Computed values

Within GGA-PBE, HfSiO4 [Ima2] is found to have a cell volume (24 atoms) of 610.9 Å³.
Within r²SCAN, Cu3PtSc4 [No. 166] is found to have a cell volume (hexagonal axes, Z = 3) of 410.9 Å³.
Within r²SCAN, Hf3Ti4As4 [Immm] is found to have a cell volume of 384.8 Å³, a number of formula units Z of 2 and a volume per atom of 17.49 Å³.
MnMo5Nb6 [No. 71] was studied in r²SCAN, where its cell volume equals 391.4 Å³, its number of formula units Z equals 2 and its volume per atom equals 16.31 Å³.
Within BEEF-vdW, Al5Ag4 [No. 2] is found to have a cell volume (9 atoms) of 154.6 Å³.
Zn2STe [No. 156] was studied in GGA-PBEsol, where its cell volume equals 93.85 Å³ and its number of formula units Z equals 1.
Within DFT-LDA, MnP-type iron monophosphide [No. 62] is found to have a cell volume (8 atoms) of 86.04 Å³.
Within r²SCAN, InNi2Ti2 [No. 127] is found to have a cell volume of 147.7 Å³ and a number of formula units Z of 2.